DFT results

| Compound | Symmetry | Functional | Result |
|---|---|---|---|
| tetragonal Zr2Ag | I4/mmm, No. 139 | B3LYP | unit-cell volume 132.7 Å³; number of atoms in the cell 6 |
| orthorhombic Hf2ZrC3 | Immm, No. 71 | MACE-MPA-0 (machine-learned potential) | unit cell volume (12 atoms) 153.5 Å³; volume per atom 12.79 Å³ |